Computed values

Task: estimate the r2SCAN result for MgScAlSe4 (space group P4_122, tetragonal).
Answer: total moment μ_tot 0.00 μB per formula unit

Task: estimate the r²SCAN+rVV10 result for GaAl4S8 (space group F-43m, cubic).
Answer: net magnetic moment 0.00 μB per formula unit

Q: What does r2SCAN give for Mn2CSb (space group P63/mmc) (remark: another spin order may be lower)?
A: The net magnetic moment is 5.20 μB per formula unit.

Q: What does r2SCAN give for TaCrMnC2P (space group P63mc)?
A: The net magnetic moment is 4.67 μB per formula unit.

Task: estimate the SCAN+rVV10 result for CuFeBr2I2 (space group P1, triclinic).
Answer: total moment μ_tot 0.00 μB per formula unit

Task: estimate the r2SCAN result for V2Co3Ni (space group C2, monoclinic) (remark: doubtful; another spin order may be lower).
Answer: net moment per formula unit 3.12 μB

Task: estimate the vdW-DF3-opt2 result for TiNbTe4 (space group P2/m, monoclinic).
Answer: magnetic moment per formula unit 0.00 μB

Q: What does r²SCAN+rVV10 give for Ta3Se4S2 (space group P3m1, trigonal)?
A: The total spin moment per formula unit is 2.28 μB.

Q: What does PBE give for RbZn4Bi3 (space group R-3m)?
A: The magnetic moment per formula unit is 0.00 μB.

Task: estimate the r2SCAN result for Bi2Ti2O7 (space group Ima2).
Answer: total spin moment 0.00 μB per formula unit

Task: estimate the r2SCAN result for ScInTe3 (space group Pnma, orthorhombic).
Answer: net moment 0.00 μB/formula unit

Task: estimate the r2SCAN result for SrV2O5 (space group Pmmn).
Answer: magnetic moment 0.00 μB/formula unit

Q: What does PBE+U give for Ca2CoReO6 (space group P21/c)?
A: The total spin moment per formula unit is 2.0 μB.

Task: estimate the HSEsol result for Cs2RbNbSe4 (space group Pnma, orthorhombic).
Answer: total magnetic moment per formula unit 0.00 μB

Q: What does LAK give for L10 iron palladium?
A: The net moment m per formula unit is 3.48 Bohr magnetons.

Task: estimate the PBE result for L12 Ni3Pt (space group Pm-3m).
Answer: total spin moment per formula unit 2.53 μB

Task: estimate the r²SCAN+D4 result for Pt2SeI2 (space group I-4m2, tetragonal).
Answer: net moment 0.00 μB/formula unit

Task: estimate the r²SCAN+rVV10 result for AuTaN2 (space group R-3m, rhombohedral).
Answer: total spin moment 0.00 μB/formula unit

Task: estimate the HSE06 result for BaMn3As3 (space group P63/m) (remark: other calculations of this phase find no net moment).
Answer: total magnetic moment 9.48 μB per formula unit

Task: estimate the r2SCAN result for LaAuSb2 (space group P4/nmm, tetragonal).
Answer: magnetic moment per formula unit 0.00 μB

Task: estimate the r²SCAN+D4 result for (C4N2Cl4)(Cl2)2 (space group P-1).
Answer: net magnetic moment 0.00 μB per formula unit

Q: What does r2SCAN give for chalcopyrite copper thiogallate?
A: The total magnetic moment is 0.00 μB/formula unit.

Q: What does HLE16 give for CuGeF4 (space group C2/c, monoclinic) (remark: another spin order may be lower)?
A: The magnetic moment is 1.00 μB per formula unit.

Q: What does r²SCAN+rVV10 give for TaNI (space group Pmmn)?
A: The net magnetic moment is 0.00 μB/formula unit.

Task: estimate the r2SCAN result for lanthanum zirconium oxide (La2Zr2O7) (space group Fd-3m, cubic).
Answer: magnetic moment 0.00 μB/formula unit

Task: estimate the r2SCAN result for Ca3Mn4O8 (space group C2).
Answer: magnetic moment 0.00 μB per formula unit

Task: estimate the HSE06 result for YCuMgSeS2 (space group Cmcm).
Answer: magnetic moment 0.00 μB per formula unit

Q: What does r2SCAN give for HfPt2Cu (space group Pmmn, orthorhombic)?
A: The total spin moment is 0.00 μB per formula unit.

Q: What does PBEsol give for beta-plumbous oxide?
A: The net moment is 0.00 μB/formula unit.

Task: estimate the r2SCAN result for MnTiN2 (space group P4/mmm, tetragonal).
Answer: total magnetic moment 0.00 μB per formula unit

Q: What does LDA+SOC give for manganese bismuthide (MnBi) (space group P6_3/mmc, hexagonal)?
A: The magnetic moment per formula unit is 3.32 μB.

Task: estimate the HSE06 result for KTlBr4 (space group Pnna, orthorhombic).
Answer: magnetic moment 0.00 μB/formula unit